Calculated properties

DFT-r2SCAN predicts that Lu2O2(O2) (C2/m) has a self-trapping energy of the electron polaron of 2.67 eV and a self-trapped electron level depth of 4.18 eV.

r²SCAN+rVV10 predicts that BiSbF8 (P-1) has a self-trapping energy of the electron polaron of 1.44 eV, a self-trapped electron level depth of 3.34 eV and an electron self-trapping energy at a metal or metalloid site of 1.44 eV.

DFT-r2SCAN gives PbZrO4 (P2/c) a self-trapping energy of the electron polaron of 0.23 eV, a self-trapped electron level depth of 1.18 eV and an electron self-trapping energy at a metal or metalloid site of 0.23 eV.

DFT-r2SCAN gives orthorhombic SrSnO3 (Pnma) (remark: no self-trapped carrier was found) a self-trapping energy of the electron polaron of 0.00 eV.

DFT-r2SCAN predicts that ZnTaSbO6 (P42nm) has a self-trapping energy of the electron polaron of 0.23 eV and a self-trapped electron level depth of 1.25 eV.